Hg₂PrRh₂Tl₅ [Amm2]
functional: a learned potential, quasi-harmonic to first order, at constant pressure, on a structure that the potential relaxed and DFT didn't
constant-pressure heat capacity at 300 K from a machine-learning potential: 258 J/(mol K)

GaScZr₂ [P4/mmm]
functional: PET-OMat, quasi-harmonic to first order, at constant pressure (on a structure that the potential relaxed and DFT didn't)
constant-pressure heat capacity at 300 K from a machine-learning potential: 96.8 J/(mol K)

MgN₃Ni₃Sr₂ [Amm2]
functional: a learned potential, quasi-harmonic to first order, at constant pressure, on a structure that the potential relaxed and DFT didn't
constant-pressure heat capacity at 300 K from a machine-learning potential: 184.5 J/(mol K)

dolomite-type B₂O₆SnSr [R3̄]
functional: PET-OMAD, quasi-harmonic to first order, at constant pressure (on a structure that the potential relaxed and DFT didn't)
constant-pressure heat capacity at 300 K from a machine-learning potential: 164 J/(mol K)

As₂Ni₂Pr [I4/mmm]
functional: a learned potential, quasi-harmonic to first order, at constant pressure, on a structure that the potential relaxed and DFT didn't
constant-pressure heat capacity at 300 K from a machine-learning potential: 121.5 J/(mol K)

Ni₃Sb₄Zr₃ [I4̄3d]
functional: a learned potential, quasi-harmonic to first order, at constant pressure, on a structure that the potential relaxed and DFT didn't
constant-pressure heat capacity at 300 K from a machine-learning potential: 240 J/(mol K)

LaO₆OsTi [C2/m]
functional: PET-OMat, quasi-harmonic to first order, at constant pressure, on a structure that the potential relaxed and DFT didn't
constant-pressure heat capacity at 300 K from a machine-learning potential: 180.0 J/(mol K)

ordered Hg₀.₅Cd₀.₅P₂N₄ [P4̄]
functional: PET-OMAD, quasi-harmonic to first order, at constant pressure (on a structure that the potential relaxed and DFT didn't)
constant-pressure heat capacity at 300 K from a machine-learning potential: 107.8 J/(mol K)

layered CrLiO₂
functional: a learned potential, quasi-harmonic to first order, at constant pressure, on a structure that the potential relaxed and DFT didn't
constant-pressure heat capacity at 300 K from a machine-learning potential: 74.8 J/(mol K)

BiHgNa [P6₃mc]
functional: PET-OMAD, quasi-harmonic to first order, at constant pressure, on a structure that the potential relaxed and DFT didn't
constant-pressure heat capacity at 300 K from a machine-learning potential: 80.1 J/(mol K)

PaTaRe2 [Fm-3m]
functional: PET-OMat, quasi-harmonic to first order, at constant pressure (on a structure that the potential relaxed and DFT didn't)
constant-pressure heat capacity at 300 K from a machine-learning potential: 98.4 J/(mol K)

CuPt-ordered In2SbAs [R3m]
functional: PET-OMAD, quasi-harmonic to first order, at constant pressure (on a structure that the potential relaxed and DFT didn't)
constant-pressure heat capacity at 300 K from a machine-learning potential: 96.4 J/(mol K)

Ag₃Ba₂Ge₅ [P4̄m2]
functional: a learned potential, quasi-harmonic to first order, at constant pressure, on a structure that the potential relaxed and DFT didn't
constant-pressure heat capacity at 300 K from a machine-learning potential: 249 J/(mol K)

Mg2Pd5HgTl2 [R-3m]
functional: a learned potential, quasi-harmonic to first order, at constant pressure, on a structure that the potential relaxed and DFT didn't
constant-pressure heat capacity at 300 K from a machine-learning potential: 250 J/(mol K)

GeSmSn [Cmcm]
functional: a learned potential, quasi-harmonic to first order, at constant pressure, on a structure that the potential relaxed and DFT didn't
constant-pressure heat capacity at 300 K from a machine-learning potential: 74.1 J/(mol K)

IrScY₂ [Pnma]
functional: a learned potential, quasi-harmonic to first order, at constant pressure, on a structure that the potential relaxed and DFT didn't
constant-pressure heat capacity at 300 K from a machine-learning potential: 97.2 J/(mol K)

OsSbV [F4̄3m]
functional: PET-OMat, quasi-harmonic to first order, at constant pressure (on a structure that the potential relaxed and DFT didn't)
constant-pressure heat capacity at 300 K from a machine-learning potential: 71.4 J/(mol K)

P₂Rh₂Tb [P4/nmm]
functional: a learned potential, quasi-harmonic to first order, at constant pressure, on a structure that the potential relaxed and DFT didn't
constant-pressure heat capacity at 300 K from a machine-learning potential: 114.5 J/(mol K)

BMgRu [Pnma]
functional: a learned potential, quasi-harmonic to first order, at constant pressure, on a structure that the potential relaxed and DFT didn't
constant-pressure heat capacity at 300 K from a machine-learning potential: 62.7 J/(mol K)

Ca₃NNa [P6₃/mmc]
functional: a learned potential, quasi-harmonic to first order, at constant pressure, on a structure that the potential relaxed and DFT didn't
constant-pressure heat capacity at 300 K from a machine-learning potential: 116.0 J/(mol K)

MgIr2Zn [Fm-3m]
functional: a learned potential, quasi-harmonic to first order, at constant pressure, on a structure that the potential relaxed and DFT didn't
constant-pressure heat capacity at 300 K from a machine-learning potential: 94.0 J/(mol K)

BrClSr [P6̄2m]
functional: PET-OMAD, quasi-harmonic to first order, at constant pressure (on a structure that the potential relaxed and DFT didn't)
constant-pressure heat capacity at 300 K from a machine-learning potential: 76.5 J/(mol K)

B₁₀Co₃Nb₅ [C2/m]
functional: a learned potential, quasi-harmonic to first order, at constant pressure, on a structure that the potential relaxed and DFT didn't
constant-pressure heat capacity at 300 K from a machine-learning potential: 313 J/(mol K)

HgSbTl₂ [P4/nmm]
functional: PET-OMat, quasi-harmonic to first order, at constant pressure, on a structure that the potential relaxed and DFT didn't
constant-pressure heat capacity at 300 K from a machine-learning potential: 104.0 J/(mol K)